Q: What does r2SCAN give for YIr (P6_3/mmc) (remark: doubtful)?
A: The Drude plasma energy (in the basal plane) is 3.397 eV.